DFT results

Task: estimate the PET-MAD corrected by r2SCAN, by thermodynamic integration result for LiLaPd6B (space group F-43m).
Answer: melting point by a potential corrected by DFT 1157 K, heat of fusion by a potential corrected by DFT 144.0 kJ/mol and change of volume on melting by a potential corrected by DFT 4.1 %

Q: What does PET-OMat corrected by r2SCAN, by thermodynamic integration give for G-phase Ni16Ta6Ge7?
A: The melting point by a potential corrected by DFT is 1393 K, the heat of fusion by a potential corrected by DFT is 583 kJ/mol and the change of volume on melting by a potential corrected by DFT is 5.5 %.